Simulation summary

LiLa2RuO6 (C2/m) by r2SCAN (remark: not the ground state) -> total magnetization per formula unit 3.0 μB
In₂ZnS₄ (I-42m, tetragonal) by r2SCAN+rVV10 -> total magnetization per formula unit 0.00 μB
CuIn3Sb2Te2 (Cmm2) by r2SCAN+rVV10 -> total magnetization per formula unit 0.00 μB
MnCsBr₃ (P6₃/mmc, hexagonal) by rVV10 (remark: in its own antiferromagnetic order) -> total magnetization per formula unit 0.00 μB